Simulation summary

At the r2SCAN+U level, Ge₂WO₆ [P4₂/mnm] (temperature: 300) (remark: without scattering by spins) shows a lattice thermal conductivity along the most conductive direction at 300 K (BTE, r2SCAN+U) of 16.61 W/m-K, a r2SCAN+U BTE mean phonon thermal conductivity at 300 K neglecting phonon-isotope scattering of 16.22 W/m-K, a lattice thermal conductivity along the a axis at 300 K from the Boltzmann transport equation with r2SCAN+U of 15.57 W/m-K, a lattice thermal conductivity along the b axis at 300 K (BTE, r2SCAN+U) of 15.57 W/m-K and a κph ∥ c (300 K, BTE, r2SCAN with Hubbard U) of 16.61 W/m-K.
According to r2SCAN+U, WO₂ [Fm3̄m] (temperature: 300) (remark: without scattering by spins) has a lattice thermal conductivity along the most conductive direction at 300 K (BTE, r2SCAN+U) of 45.19 W/m-K, a r2SCAN+U BTE mean phonon thermal conductivity at 300 K neglecting phonon-isotope scattering of 45.92 W/m-K, a lattice thermal conductivity along the a axis at 300 K from the Boltzmann transport equation with r2SCAN+U of 45.19 W/m-K, a lattice thermal conductivity along the b axis at 300 K (BTE, r2SCAN+U) of 45.19 W/m-K and a κph ∥ c (300 K, BTE, r2SCAN with Hubbard U) of 45.19 W/m-K.
At the r2SCAN+U level, Mn₄B₆O₁₃ [I4̄3m] (temperature: 300, grain: 20) (remark: without scattering by spins) shows a lattice thermal conductivity along the most conductive direction at 300 K (BTE, r2SCAN+U) of 16.71 W/m-K, a r2SCAN+U BTE mean phonon thermal conductivity at 300 K neglecting phonon-isotope scattering of 17.80 W/m-K, a lattice thermal conductivity along the a axis at 300 K from the Boltzmann transport equation with r2SCAN+U of 16.71 W/m-K, a lattice thermal conductivity along the b axis at 300 K (BTE, r2SCAN+U) of 16.71 W/m-K and a κph ∥ c (300 K, BTE, r2SCAN with Hubbard U) of 16.71 W/m-K.
At the r2SCAN+U level, FeF₄ [R3̄c] (temperature: 300) (remark: without scattering by spins) shows a lattice thermal conductivity along the most conductive direction at 300 K (BTE, r2SCAN+U) of 2.85 W/m-K, a r2SCAN+U BTE mean phonon thermal conductivity at 300 K neglecting phonon-isotope scattering of 2.23 W/m-K, a lattice thermal conductivity along the a axis at 300 K from the Boltzmann transport equation with r2SCAN+U of 1.92 W/m-K, a lattice thermal conductivity along the b axis at 300 K (BTE, r2SCAN+U) of 1.92 W/m-K and a κph ∥ c (300 K, BTE, r2SCAN with Hubbard U) of 2.85 W/m-K.
According to r2SCAN+U, FeV₂O₆ [C2/c] (temperature: 300) (remark: without scattering by spins) has a lattice thermal conductivity along the most conductive direction at 300 K (BTE, r2SCAN+U) of 1.28 W/m-K, a r2SCAN+U BTE mean phonon thermal conductivity at 300 K neglecting phonon-isotope scattering of 1.23 W/m-K, a lattice thermal conductivity along the a axis at 300 K from the Boltzmann transport equation with r2SCAN+U of 1.14 W/m-K, a lattice thermal conductivity along the b axis at 300 K (BTE, r2SCAN+U) of 1.28 W/m-K and a κph ∥ c (300 K, BTE, r2SCAN with Hubbard U) of 1.25 W/m-K.